Computed values

compound & symmetry & method & electron count per formula unit in the interstitial region \\
\hline
Ca₂LaNi & Cmcm, #63 & r2SCAN & 0.16 \\
Rb₆ScS₄ & P6₃mc, #186 & r²SCAN+rVV10 & 0.24 \\